Calculated properties

ordered CuIn<sub>0.75</sub>Al<sub>0.25</sub>Se<sub>2</sub> (space group #1) by DFT-r2SCAN -> magnetization M 0.00 μ_B/atom